First-principles data

| formula | symmetry | method | result |
|---|---|---|---|
| BaCuTeF | P4/nmm | rVV10 | conventional cell volume 188.1 Å³; number of formula units Z 2 |
| AuCu3In | Imma | r2SCAN | conventional cell volume (20 atoms) 293.0 Å³ |
| YCuAlP | R3m | r2SCAN+rVV10 | conventional cell volume (hexagonal axes, Z = 6) 485.0 Å³ |
| GePBr | P63mc | r2SCAN+D3(BJ) | conventional cell volume (Z = 2) 139.3 Å³ |
| Mg3InB5 | P-3m1 | r2SCAN | conventional cell volume 212.9 Å³; number of formula units Z 2 |
| CsLiTaNbO6 | R3m | MACE-MPA-0+D3(BJ) (machine-learned potential) | conventional cell volume (hexagonal axes) 411.2 Å³; number of formula units Z 3 |
| TaPt5Si | P4/mmm | r2SCAN | conventional cell volume 108.6 Å³; number of formula units Z 1 |
| ZnGa6Al12 | R-3 | r2SCAN | conventional cell volume (hexagonal axes, 57 atoms) 988.4 Å³ |